Simulation summary

r2SCAN+rVV10 predicts that non-crystalline Ge49Sb21Te30 (remark: a learned potential made the glass) has a gravimetric density of 5.639 g/cc, an E of 41.275 GPa, an average coordination number Z of 3.210, a bond length (mean) of 2.650 Å and a formation energy E_f of 0.101 eV per atom. r2SCAN+rVV10 with HSE06 band edges gives Te on Zn's site in MgZnTe2 (space group I-42d) (in the growth that favours it most) a formation energy ΔEf with the Fermi level at the center of the bandgap of 1.75 eV. r²SCAN predicts that Y3ScAu2 (space group Pmc21) has a Drude plasma energy ħΩ_p of 2.17 eV, an RMS Fermi velocity of 2.34 ×10⁵ m/s, a ρλ of 27.0 ×10⁻¹⁶ Ω m², a plasma frequency along the direction where it is lowest of 1.93 eV, a maximum Drude plasma frequency of 2.36 eV and a product of bulk resistivity and mean free path (ρ0λ) along the optimal axis of 24.9 ×10⁻¹⁶ Ω m². r²SCAN gives AgF2 (space group Immm) a net magnetization of 0.00 μ_B/atom. r2SCAN+rVV10 with HSE06 band edges predicts that a film of rhombohedral CuRhO2(01-12) on defect chalcopyrite ZnAl2Te4(100) has a ΔEv (CuRhO2 relative to ZnAl2Te4) of -0.448 eV and a ΔEc (CuRhO2 relative to ZnAl2Te4) of -0.353 eV. HSE06 gives Cs2SrPa2S7 (space group I4/mmm) a computed smallest direct band-gap energy Eg,dir of 2.38 eV, a computed electronic band gap Eg with SOC included of 2.03 eV and a computed smallest direct gap including spin–orbit coupling (SOC) of 2.26 eV. r²SCAN predicts that Rh2GaAs (space group P2_1/c, #14) has an absolute value of the nuclear quadrupole coupling constant of arsenic of 60.7 MHz and a highest NQR transition frequency for As of 32.5 MHz. r²SCAN predicts that Hf3Se4 (space group Cmmm, #65) has a V/N of 21.6 Å³ per atom. r2SCAN+rVV10 with HSE06 band edges gives I-42d CdSnP2(110) on I-42d ZnSnAs2(110) a ΔEv (CdSnP2 relative to ZnSnAs2) of -0.432 eV and a ΔEc (CdSnP2 relative to ZnSnAs2) of 0.124 eV. r²SCAN gives Ca2RhPt3 (space group R-3m) a minimum optical phonon frequency ω_min at the Γ point (imaginary modes negative) of 79.38 cm^-1. r²SCAN gives Hf2ZnAl3 (space group P6_3/mmc, #194) a mean Bader effective charge QB of Hf of 0.94 e, a mean Bader effective charge QB of Zn of -1.24 e and a mean Bader effective charge QB of Al of -0.21 e. PBEsol gives TiNb7 (space group I4/mmm, #139) (remark: without LO-TO splitting) a highest optical phonon frequency at Γ of 228 cm^-1. r2SCAN + SOC predicts that Sr2CoZnN (space group P4/mmm, #123) has a Co orbital moment for magnetization along the c axis of 0.037 Bohr magnetons, a Zn orbital moment for magnetization along the c axis of -0.003 Bohr magnetons, a local orbital moment on Co for spin quantisation along the a axis of 0.055 Bohr magnetons and a local orbital moment on Zn for spin quantisation along the a axis of -0.002 Bohr magnetons. HSE06 gives the (110) surface of LaHS2 (space group P21/m) (10.1 Å film) a surface ionization potential (IP) of 4.73 eV. r²SCAN gives Ba2Cu2ThS5 (space group C2/m) a closest Cu–S contact distance of 2.31 Å, a closest Th–S contact distance of 2.76 Å and a closest Ba–S contact distance of 3.09 Å. r²SCAN predicts that Zn2AlTaN4 (space group I-42m, #121) (temperature: 300) has a κL along c at 300 K (r2SCAN-BTE) of 42.77 W/(m K).